Computed values

compound & space group & system & method & result \\
\hline
Ga$_5$Sc$_6$Sb & Cmmm & - & DFT (r2SCAN) & main component V$_{zz}$ of the EFG tensor at Sb -14.8 ×10²¹ V/m²; η$_Q$(Sb) 0.24; absolute value of the nuclear quadrupole coupling constant of antimony 194 MHz; highest ν$_{NQR}$(Sb) 57.6 MHz \\
CdGeAsP & I2$_1$2$_1$2$_1$ & electrons & HSE06 + SOC & (S²σ/τ)_max at T = 300 K 1.4 ×10¹⁰ W/(m K² s); (S²σ/τ)_max at T = 600 K 11 ×10¹⁰ W/(m K² s); (S²σ/τ)_max at T = 900 K 33 ×10¹⁰ W/(m K² s) \\
rhombohedral TiBaO$_3$ & R3m & +1% biaxial strain in the (10-10) plane & DFT (r2SCAN) & strain energy 1.356 meV per atom; mean in-plane stress σ$_∥$ (positive = tensile) 1.970 GPa \\
L21 AlZrCo$_2$ & - & double counting: fixed, bands: r2scan, kelvin: 600 & r2SCAN+DMFT at 600 K with a fixed double counting & relative DMFT spectral weight of the magnetic ions at the poorer gap edge (taken as 0 for no gap or a gap set by a wide band) 0.00 % \\